Formula & Space group & Functional & Resistivity times mean free path along worst axis [×10⁻¹⁶ Ω m²] \\
\hline
La3MgAl8 & R3m & r2SCAN & 25.5 \\
Y3AgIn2 & P-3m1 & r2SCAN & 35.8 \\